DFT results

Within r2SCAN meta-GGA, Cd3STe2 in Imm2 (-1% biaxial strain in the (001) plane) (remark: doubtful) is found to have a hole mass (harmonic mean over directions) of 0.232 m_e.

A Pd-for-Y substitution (8-fold site) in Mn5Si3-type Si3Y5 (10% Pd) was studied in SG4, where its density of states within about 0.4 eV of the Fermi level equals 0.680 states/eV per atom.

Pd3InSnBi intermetallic in R3 was studied in DFT-LDA (remark: doubtful: it includes the strain energy of another functional's geometry), where its formation energy equals -0.30 eV/atom.

Within r2SCAN meta-GGA, Sr2(HF2)(PF6)F2 in P-1 is found to have a hole mass (at 17° from the normal to the ac plane) of 5.0 m_e and a hole mass (at 17° from a) of 14 m_e.